formula; space group; case; theory; remark; result
R-3m PdCoO2(0001) on P42/mnm MnF2(101); -; -; r2SCAN+rVV10; this method failed a lab check: work of separation; ideal work of separation 1.88 J m⁻²
Sr4Bi6O19; I23; -; r2SCAN + spin-orbit coupling; "The undoped crystal's own electrons and holes change the coefficient by 10 μV/K or more up to 10¹⁹ per cm³ at 600 K and up to 10²⁰ at 900 K, and the second set's often at heavier doping and lower temperature too. Those values, of which some even have their sign reversed, hang on the gap, and on giving electrons and holes the same relaxation time. r2SCAN usually makes a gap too narrow. HSE06 gives these bands a gap of 1.57 eV; The holes are so heavy that they may hop rather than move in bands, which the calculation assumes"; "intrinsic carrier concentration at 600 K 2.7e+17 cm⁻³; intrinsic carrier concentration at 900 K 4.4e+18 cm⁻³"
triclinic W7ULu15SbO48; #1; -; r2SCANh; -; computed E_gap 1.93 eV
cubic Al2CrW; #216; -; HSE06; -; computed E_gap 0.00 eV
rhombohedral BiHoSe3; #160; -; HSE06; 4f levels left out; computed Eg^dir 1.58 eV
ScHfCu; I4mm; -; G₀W₀@r2SCAN; -; "excited-electron lifetime at 2 eV from one-shot GW 4.2 fs; inelastic mean free path (IMFP) of 2 eV electrons from G₀W₀ 1.1 nm; inelastic mean free path (IMFP) of 5 eV electrons from G₀W₀ 0.3 nm; G0W0 quasiparticle lifetime of holes 2 eV below the Fermi level 2.4 fs; hole IMFP at 2 eV (G0W0) 0.8 nm"
monoclinic Li4O6; #9; (010)-oriented surface, outermost layer 2 O (out of 3 O), subsurface 2 Li, 2 Li, 3 O, 2 O, O, 2 Li, 2 Li, O, 2 O, 3 O, 2 Li, 2 Li, 3 O and 2 O; r2SCAN; -; workfunction 5.19 eV
orthorhombic Al3NiCa; #62; -; r2SCAN; -; mean atomic volume 17.8 Å^3/atom
Cu2Ag3Zn7; P2/m; -; r2SCAN; -; "Cu–Zn nearest-neighbor distance 2.41 angstrom; Ag–Zn nearest-neighbor distance 2.58 angstrom; nearest-neighbour Ag–Ag distance 2.75 angstrom"
CaLu2O4; Pnma; -; r2SCAN; -; electronic contribution to the dielectric constant from r2SCAN 3.99
orthorhombic Ba3Si2N4; #74; -; r2SCAN; -; "volume-normalised absorption cross-section of a small spherical particle in water over 400–700 nm 9.8 μm²/μm³; volume-normalised absorption cross-section of a small spherical particle in water over 700–1350 nm 16 μm²/μm³"
α-Bi2Mg3; -; (0001)-oriented surface, outermost layer Mg, subsurface Bi, from the bulk band edges; r2SCAN+rVV10; -; surface electron affinity 3.19 eV
rhombohedral Sn2Na3ClF6; #167; H interstitial (H_i); r2SCAN with HSE06 band edges; -; "ZPL for capture of a valence-band hole (initial charge state 0) 2.42 eV; reorganisation energy λ for hole capture by a centre of charge 0 1.24 eV; average phonon energy for hole capture in charge state 0 40 meV; Huang–Rhys factor (lower bound) for hole capture in the 0 charge state 30.6; ΔEb (classical, nonradiative hole capture, q = 0) 0.28 eV; emission peak energy for radiative hole capture in charge state 0 1.18 eV"
CsSmO2; P63/mmc; holes; HSE06; -; "thermoelectric power (TEP) at 300 K with doping of 1e+18 per cubic centimetre 621 uV/K; thermoelectric power (TEP) at 300 K with doping of 1e+19 per cubic centimetre 425 uV/K; thermoelectric power (TEP) at 300 K with doping of 1e+20 per cubic centimetre 248 uV/K; thermoelectric power (TEP) at 300 K with doping of 1e+21 per cubic centimetre 145 uV/K"
trigonal Zn2Cd2SSe3; #156; -; Stillinger-Weber (force field); -; lowest zone-centre optic mode frequency (negative when imaginary) 51.88 cm^-1
CsHBrI; Pm; -; AFQMC; -; cohesive energy (E_coh) 2.483 eV/atom
orthorhombic AlAuSm; #62; (100)-oriented surface, outermost layer Sm, subsurface Al; r2SCAN; -; perpendicular relaxation of the outermost samarium atoms away from the slab's central plane -0.30 angstrom
La5Rh2Ga; I4/mcm; -; r2SCAN; -; "net magnetization 0.064 T; spin polarization of the density of states at the Fermi level -14 %"
tetragonal Ta2CaK2O7; #139; -; HSE06; -; "computed Eg^dir 4.11 eV; computed electronic band gap Eg with SOC included 3.59 eV; computed spin-orbit-corrected direct band-gap energy 4.03 eV"
rhombohedral Fe6Ta5Hf2; #166; -; r2SCAN; -; "density of states at the Fermi energy including spin-orbit interaction 0.77 per eV per atom; spin-orbit-corrected cohesive energy E_coh 6.04 eV/atom"
orthorhombic AuIrB; #70; -; r2SCAN; -; "Ir–B nearest-neighbor distance 2.15 angstrom; Au–B nearest-neighbor distance 2.39 angstrom"
monoclinic Zn(NO3)2·2H2O; #14; hole carriers; r2SCAN + spin-orbit coupling; -; "thermoelectric power (TEP) at 600 K with doping of 1e+18 per cubic centimetre 737 uV/K; thermoelectric power (TEP) at 600 K with doping of 1e+19 per cubic centimetre 539 uV/K; thermoelectric power (TEP) at 600 K with doping of 1e+20 per cubic centimetre 341 uV/K; thermoelectric power (TEP) at 600 K with doping of 1e+21 per cubic centimetre 152 uV/K"
rhombohedral RuLaBa2O6; #148; -; r2SCAN and HSE06; -; highest longitudinal-optic (LO) polar mode frequency 694 cm^-1
MoxW1−xSe2 (x = 0.857); #160; chemically disordered alloy; HSE06; -; "computed electronic band gap Eg with SOC included 1.38 eV; computed Eg^dir 1.90 eV; computed band-gap bowing 0.03 eV; Eg bowing b including spin-orbit effects -0.02 eV"